Simulation summary

Formula, Symmetry, Case, Theory, Surface electron affinity χ [eV]
CoAsO4, #74, "(110) surface plane, 8.0 Å slab", LDA, 5.77
WTe2, #187, "freestanding sheet, 2-layer slab", r2SCAN+rVV10, 3.72
KBiP2S6, P21, "(001) surface, ending in half a plane of K over S, from the bulk band edges", HSE06, 2.30
MgCd2Zn2S5, #44, "(100) surface plane, 7.9 Å slab", LDA, 4.07
Ca5TeSe4, #87, "(110) surface plane, outermost layer CaSe, subsurface CaSe and CaSe, from the bulk band edges", HSE06, 2.26
mawsonite (Cu6Fe2SnS8), -, "(111) surface plane, outermost layer Cu2FeSnS4, subsurface Cu4FeS4, from the bulk band edges", HSE06, 4.70
double perovskite Sr2InIrO6, -, "(010) surface plane, outermost layer O, subsurface O, from the bulk band edges", HSE06, 4.39
Pb4SSe3, #12, "(010) surface plane, 10.7 Å slab", PBEsol, 4.34
Cs3HgCl5, Pnma, "(001) surface, ending in Cl over Cs, from the bulk band edges", r2SCAN+rVV10, 3.17
KGdS2, #166, "(10-14) surface plane, outermost layer S, subsurface KGd, from the bulk band edges", HSE06, 2.19
AgAlSeS, #9, "(110) surface plane, outermost layer Ag, subsurface Se and Ag, from the bulk band edges", HSE06, 3.55
BaSrHfSnO6, F-43m, "(110) surface, ending in half a plane of O over BaSrHfSnO2, from the bulk band edges", r²SCAN, 1.76
Na3YBr6, #14, "(10-1) surface plane, outermost layer Br, subsurface Br, Br and Na, from the bulk band edges", HSE06, 2.50
Pb7SnTe8, #225, "(100) surface plane, outermost layer Pb3SnTe4, subsurface Pb4Te4, from the bulk band edges", HSE06, 3.64
BaSrAg2P2, #164, "(10-11) surface plane, outermost layer half a plane of Sr, subsurface Ag, from the bulk band edges", r2SCAN+rVV10, 1.93
alpha-CoC2O4·2H2O, -, "(20-1) surface plane, outermost layer 2 H, subsurface O, from the bulk band edges", r2SCAN+U+rVV10, 2.57